First-principles data

[r²SCAN+U] CuZn2IrO6 (P21/c, #14): Cu 3d partial density of states at the Fermi level per eV per Cu atom = 0.015, Zn 3d partial density of states at the Fermi level per eV per Zn atom = 0.005, Ir 5d partial density of states at the Fermi level per eV per Ir atom = 0.22, O 2p partial density of states at the Fermi level per eV per O atom = 0.051
[r²SCAN+rVV10] P-3m1 MgBr2(0001) on R-3m SmSI(0001): work of separation (WoS) = 0.147 J m-2, shortest nearest-neighbor distance across the interface = 3.77 Å, interfacial dipole energy = -0.00786 eV
[r²SCAN] HgPtO2 (R-3m, #166): V/N = 16 Å^3/atom
[r²SCAN] MgTiPdIn (P4mm, #99): elastic stiffness C11 = 134 GPa, elastic stiffness C12 = 63.7 GPa, elastic stiffness C13 = 69.2 GPa, elastic stiffness C33 = 109 GPa, elastic stiffness C44 = 53.3 GPa, elastic stiffness C66 = 45.6 GPa
[r²SCAN] InCr5S8 (P1, #1): S 3p-band center vs. VBM (occupied states) = -2.97 eV
[PBEsol] Sc3CoPt2 (P4/mmm, #123), biaxially strained by +0.75% in the (001) plane: density of states within about 0.2 eV of the Fermi energy = 0.610 states/eV per atom, E_MCA (positive: easy axis, negative: easy plane) = 0.022 meV per atom, MAE per unit volume (positive for easy-axis anisotropy) = 0.217 MJ/m³, orbital moment of the most magnetic element = 0.041 Bohr magnetons, E(ε) − E(0) = 0.921 meV per atom, average in-plane stress (σxx + σyy)/2 (tensile > 0) = 1.399 GPa
[r²SCAN] Ag8Hg3RhGe4Te8S8 (P1): V/N = 27 Å^3/atom
[r²SCAN] Sr7Nb6O21 (R-3): bare Drude plasma energy = 1.84 eV, minimum unscreened plasma energy over polarizations = 0.04 eV, first (lowest) plasmon energy = 1.35 eV, spectral width of the transmission window above the plasmon = 3.02 eV, solar-weighted absorptance of an optically thick sample = 71 %, daylight transmittance of a 10 nm film = 97 %
[r²SCAN+rVV10] Fd-3m Ge(110) on Pnma SnS(100), fit 2: work of separation (WoS) = 0.488 J m-2, shortest nearest-neighbor distance across the interface = 2.41 Å, interfacial dipole energy = 0.573 eV
[r²SCAN+rVV10] amorphous P–Te–Se (5 at.% P, 25 at.% Te and 70 at.% Se) (remark: a learned potential made the glass; this method failed its lab check; its conductivities tend to be low): vibrational thermal conductivity at 100 K in the Allen–Feldman model = 0.128 W/mK, vibrational thermal conductivity at 150 K in the Allen–Feldman model = 0.133 W/mK, vibrational thermal conductivity at 200 K in the Allen–Feldman model = 0.135 W/mK, vibrational thermal conductivity at 250 K in the Allen–Feldman model = 0.135 W/mK, vibrational thermal conductivity at 400 K in the Allen–Feldman model = 0.136 W/mK, vibrational thermal conductivity at 500 K in the Allen–Feldman model = 0.137 W/mK
[r²SCAN+DMFT at 600 K with a fixed double counting] chromium diboride (Cmmm, #65), double counting: fixed, bands: r2scan, kelvin: 600: minimum of the magnetic-ion character at the VBM and at the CBM (DMFT, 0 if gapless or if the gap is set by a wide band) = 0.00 %
[r²SCAN+SOC] Cs2Ag2ThSe4 (C2/m, #12): valence-band spin splitting = 0.00 meV, linear-in-k valence-band spin-splitting parameter = 0.00 eV Å, spin-splitting energy ΔE (CB) = 0.00 meV, spin-splitting parameter α of the conduction band = 0.00 eV Å